First-principles data

Crystal & Space group & Functional & Result \\
\hline
LuCuS2 & P21/c & r2SCAN+rVV10 & unit cell volume (16 atoms) 280.8 Å³ \\
CaCo2Si2 (calcium cobalt silicide) & I4/mmm & DFT-r2SCAN & cell volume V (Z = 2) 147.7 Å³ \\
CoNiSi (cobalt nickel silicide) & Pnma & DFT-r2SCAN & unit cell volume 127.6 Å³; number of atoms in the cell 12 \\
ordered In0.75Al0.25As0.25Sb0.75 & Cm & DFT-PBEsol & unit cell volume 503.8 Å³; number of atoms in the cell 16 \\